Simulation summary

Formula, Space group, Method, Remark, Result
Sr3MnTc2O9, C2/c, r2SCAN+U, -, total spin moment per formula unit 0.00 μB
pyrite-type SiP2, Pa-3, r2SCAN, -, net magnetic moment 0.00 μB/formula unit
CsAuS2, C2/c, r2SCANh, -, total spin moment 0.00 μB/formula unit
AgAtCd₂₆Se₂₆, R3m, HSEsol, -, total moment μ_tot 0.00 μB per formula unit
Ba3YIr2O9, P-3m1, r2SCAN, -, magnetic moment per formula unit 3.0 μB
B₃₈BaN₃₈, P1̄, r2SCAN+rVV10, -, total magnetic moment 0.00 μB per formula unit
Ni₄O₉Ta₂, Pbcn, r2SCAN+U, the magnetic order is undecided, magnetic moment per formula unit 0.00 μB
HfNiPu₂S₅, Cmc2₁, r2SCAN, -, total magnetic moment 10.00 μB/formula unit
CoFeLa₂O₆, C2/c, PBEsol, another spin order may be lower, magnetic moment 4.42 μB/formula unit
B₁₈N₂₁Rb, Pm, r2SCAN+rVV10, -, magnetic moment 0.00 μB/formula unit
AuCr₂S₄, Fd3̄m, r2SCAN, -, total magnetic moment 5.22 μB per formula unit
Co₄Ni₅, I4/mmm, PBEsol, -, net moment m per formula unit 9.55 Bohr magnetons
FeMnNiPt, Pmmm, PBEsol, not the ground state, magnetic moment 5.49 μB/formula unit
BePtSc, Cmcm, r2SCAN, -, magnetic moment per formula unit 0.00 μB
CoMn₃O₈Rb, Cm, r2SCAN+rVV10, -, net magnetic moment 0.00 μB/formula unit
BiCu₇Sn, P4/nmm, r2SCAN, -, net moment 0.00 μB/formula unit
ramsdellite O₂Ti, -, r2SCAN+rVV10, -, magnetic moment 0.00 μB per formula unit
Re₅V₄W₃, P4/mmm, r2SCAN, -, magnetic moment 0.00 μB/formula unit
Cs3Sb7, P63mc, r2SCAN, -, net moment m per formula unit 0.00 Bohr magnetons
Co₃S₅Ti, C2/m, r2SCAN+rVV10, -, total spin moment 0.00 μB per formula unit
Ba₂O₆TiZr, Fm3̄m, r2SCAN, -, total magnetic moment per formula unit 0.00 μB
YMnSi, P4/nmm, PBE, other calculations of this phase find no net moment, total magnetic moment 1.89 μB/formula unit
Cu₂PdTaTe₄, P4̄2m, r2SCAN+rVV10, -, net magnetic moment 0.00 μB per formula unit
Bi₂MnSe₂Te₂, R3̄m, LDA, another spin order may be lower, total magnetic moment per formula unit 5.00 μB
C₆Sr₂Th, P1̄, r2SCAN+rVV10, -, total magnetic moment 0.00 μB/formula unit
Ni₅Pd₄, Immm, r2SCAN, -, total magnetic moment 5.68 μB/formula unit
Co₃Ga, P6₃/mmc, r2SCAN, -, total magnetic moment 4.6 μB/formula unit
CaF₆Pb, Fm3̄m, r2SCAN, -, total spin moment per formula unit 0.00 μB
MgO₄SnZn, P4₁22, HSE06, -, total magnetic moment 0.00 μB per formula unit
Co₂O₇Y₂, Fd3̄m, r2SCAN, -, net moment 0.00 μB/formula unit
Co₄Ti₃Zn, R3̄m, LDA, -, net magnetic moment 1.02 μB per formula unit
WC-type ZrSe, P-6m2, PBEsol, -, magnetic moment per formula unit 0.00 μB